CdMnHf$_2$C (P4/mmm, tetragonal) by DFT (r2SCAN) (remark: doubtful: a missing or small moment may come from starting with too little spin, or none) => cell volume V (Z = 1) 78.28 Å³
CdSiN$_2$ (Pna2$_1$, orthorhombic) by r²SCAN+rVV10 => volume of the conventional unit cell (Z = 4) 188.3 Å³, volume per atom 11.77 Å³
RbKCa2Sb2 (P4mm) by vdW-DF2 => unit cell volume (6 atoms) 251.8 Å³, volume per atom 41.96 Å³
Nb$_2$SiB$_2$ (P4/mbm, tetragonal) by DFT (PBEsol) => unit cell volume (Z = 2) 113.2 Å³
Mo$_2$N (P6$_3$/mmc, hexagonal) by r²SCAN+rVV10 => conventional cell volume 71.70 Å³, number of atoms in the cell 6, volume per atom 11.95 Å³
PdFe (P$\bar{6}$m2, hexagonal) by MACE-MPA-0 (machine-learned potential) => unit-cell volume (Z = 1) 28.21 Å³
In3Ga2AsBi4 (R3m) by DFT (r2SCAN) => cell volume (hexagonal axes) 1015 Å³, number of formula units Z 3, volume per atom 33.85 Å³
GaGeSi3As (P212121) by r²SCANh => unit cell volume (Z = 4) 526.3 Å³
Al$_7$Si (Fm$\bar{3}$m, cubic) by DFT (r2SCAN) => unit-cell volume 499.2 Å³, number of formula units Z 4
Rh3CuAl2 (P4/mmm) by SevenNet-0 (machine-learned potential) => unit-cell volume 81.43 Å³, number of atoms in the cell 6
YCu2Ag2Zn2 (Imm2) by DFT (r2SCAN) => cell volume V 227.9 Å³, number of atoms in the cell 14
InGa2AlSb4 (C2) by DFT (PBEsol) => volume of the conventional unit cell 482.3 Å³, number of formula units Z 2, volume per atom 30.14 Å³
Ag$_3$PSe$_4$ (P$\bar{4}$3m, cubic) by DFT (PBEsol) => conventional cell volume 194.8 Å³, number of formula units Z 1, volume per atom 24.35 Å³
TiCrN2 (Fd-3m) by PET-OMat-S (machine-learned potential) => unit cell volume (64 atoms) 585.3 Å³
Co (Fd-3m) by DFT (LDA) => unit cell volume (24 atoms) 255.1 Å³
PtO$_7$N$_2$ (P312, trigonal) by r²SCAN+rVV10 => unit cell volume 369.9 Å³, number of atoms in the cell 30